Compound & Symmetry & Method & Isochoric heat capacity (50 K) [J/(mol K)] & Isochoric heat capacity (100 K) [J/(mol K)] & Isochoric heat capacity (200 K) [J/(mol K)] & Isochoric heat capacity (298 K) [J/(mol K)] & Isochoric heat capacity (600 K) [J/(mol K)] & Isochoric heat capacity (1000 K) [J/(mol K)] & experiment \\
\hline
SrCu$_{2}$O$_{2}$ & No. 141 & r2SCAN & 36.0 & 67.5 & 93.5 & 106.5 & 119.0 & 122.5 & - \\
cobalt disulfide (CoS$_{2}$) & No. 205 & r2SCAN & 6.0 & 27.9 & 55.2 & 64.8 & 72.0 & 73.8 & heat capacity 68.2 J/(mol K) (cattierite, 298 K) \\
Ti2Ni-type Mg$_{2}$Pd & - & r2SCAN & 19.8 & 44.7 & 64.2 & 69.6 & 73.5 & 74.4 & - \\
Ba$_{6}$PtRu$_{2}$O$_{12}$Cl$_{2}$ & No. 164 & r2SCAN & 152 & 281 & 416 & 481 & 545 & 564 & - \\
SbPoCl & No. 186 & r²SCAN+rVV10 & 42.0 & 63.0 & 71.4 & 73.2 & 74.4 & 74.7 & - \\
β-tin tetraborate (SnB4O7) & - & r2SCAN & 17 & 44 & 103 & 155 & 241 & 275 & - \\
ErFeO$_{3}$ orthoferrite & - & r²SCAN+U & 15.5 & 39.5 & 78.5 & 98.5 & 117.0 & 122.0 & - \\
Co3NiSi8 & Pm-3m & r2SCAN & 19 & 90 & 205 & 251 & 286 & 294 & - \\
Pt$_{2}$In$_{3}$ & No. 164 & r2SCAN & 62.0 & 100.5 & 117.5 & 121.5 & 124.0 & 124.5 & - \\
Ba$_{5}$Ho$_{8}$Zn$_{4}$O$_{21}$ & No. 87 & r2SCAN & 171 & 407 & 680 & 802 & 904 & 931 & - \\
BaLu$_{2}$S$_{4}$ & No. 62 & r2SCAN & 51.8 & 106.4 & 150.5 & 163.1 & 171.5 & 173.6 & - \\
YHfSbO$_{6}$ & No. 163 & r2SCAN & 26.1 & 68.4 & 133.2 & 170.1 & 207.9 & 217.8 & - \\
MgTiO3 & P-1 & r2SCAN & 9.0 & 30.0 & 67.5 & 89.5 & 113.5 & 120.5 & MgTiO3 (R-3): heat capacity 91.19 J/(mol K) (298 K) \\
Tl$_{2}$B$_{2}$Se$_{7}$ & No. 15 & r²SCAN+rVV10 & 112 & 172 & 219 & 242 & 264 & 271 & - \\
Ba$_{2}$ZnBi$_{2}$ & No. 72 & r²SCAN+rVV10 & 79.5 & 109.5 & 120.5 & 123.0 & 124.0 & 124.5 & - \\
BaAlSiH & No. 156 & r2SCAN & 20.4 & 42.0 & 62.8 & 73.2 & 88.4 & 94.8 & - \\
BaMg$_{3}$(CO$_{3}$)$_{4}$ & No. 155 & r2SCAN & 46 & 134 & 246 & 308 & 410 & 460 & - \\
gadolinium pyrogermanate (Gd$_{2}$Ge$_{2}$O$_{7}$) & No. 92 & r2SCAN & 37 & 97 & 169 & 208 & 252 & 266 & - \\
Ag$_{2}$MgSnSe$_{4}$ & No. 121 & r²SCAN+rVV10 & 85.6 & 141.6 & 180.0 & 190.4 & 196.8 & 198.4 & - \\
KCr$_{3}$S$_{5}$ & No. 12 & r2SCAN & 33.3 & 100.8 & 174.6 & 199.8 & 217.8 & 222.3 & - \\
beta-potassium ditelluride (K2Te2) & - & r²SCAN+rVV10 & 59.2 & 84.8 & 95.6 & 98.0 & 99.2 & 99.6 & - \\
SrMg$_{2}$V$_{2}$O$_{8}$ & No. 110 & r2SCAN & 34 & 96 & 188 & 237 & 294 & 312 & - \\
Ba3Fe2SnO9 & P-3m1 & r²SCAN+U & 56 & 154 & 273 & 320 & 358 & 369 & - \\
PbDyCuSe$_{3}$ & No. 62 & r2SCAN & 73.8 & 119.4 & 141.0 & 145.8 & 148.8 & 149.4 & - \\
TlSmS$_{2}$ & No. 166 & r²SCAN+rVV10 & 40.8 & 69.2 & 89.6 & 94.8 & 98.4 & 99.2 & - \\
Zr$_{5}$Te$_{4}$ & No. 87 & r2SCAN & 77.4 & 159.3 & 204.3 & 215.1 & 222.3 & 223.2 & - \\
silinaite (NaLiSi$_{2}$O$_{5}$·2H$_{2}$O) & - & r2SCAN & 30 & 86 & 166 & 218 & 290 & 324 & - \\
Na$_{3}$WO$_{4}$Cl & No. 129 & r2SCAN & 47.7 & 108.9 & 162.0 & 184.5 & 210.6 & 218.7 & - \\
BiSb$_{3}$Te$_{6}$ & No. 166 & r²SCAN+rVV10 & 154 & 217 & 241 & 245 & 248 & 249 & - \\
YBiCu2O2S2 & P4mm & r2SCAN & 58.4 & 109.6 & 159.2 & 177.6 & 193.6 & 197.6 & - \\
skutterudite Sn$_{3}$Ir$_{2}$Se$_{3}$ & - & r2SCAN & 60.0 & 132.8 & 178.4 & 189.6 & 196.8 & 198.4 & - \\
Ca$_{2}$NiN$_{2}$ & No. 139 & r2SCAN & 13.5 & 48.5 & 86.5 & 102.0 & 117.5 & 122.0 & - \\